| crystal | space group | functional | result |
|---|---|---|---|
| Ge6SnSe8 | R-3 | r2SCAN+rVV10 | cell volume V (hexagonal axes, Z = 3) 1164 Å³ |
| GeSi$_{7}$ | #156 | WC | cell volume V 164.9 Å³; number of formula units Z 1; volume per atom 20.62 Å³ |
| CaNb(PO4)2 | C2/m | r2SCAN | cell volume V (Z = 2) 308.9 Å³; volume per atom 12.87 Å³ |
| Sr$_{2}$Ru$_{2}$Ga$_{3}$ | #12 | r2SCAN | cell volume V 301.3 Å³; number of formula units Z 2 |
| TaMo$_{8}$ | #139 | PBEsol | cell volume V 279.9 Å³; number of atoms in the cell 18 |
| KCuO | I4/mmm | HSE06 | cell volume V 482.2 Å³; number of formula units Z 8 |
| ZrAuGe2 | P4/nmm | r2SCAN+D3(BJ)+SOC | cell volume V 142.2 Å³; number of atoms in the cell 8 |
| AlPO$_{4}$ | #5 | r2SCAN | cell volume V (72 atoms) 1163 Å³ |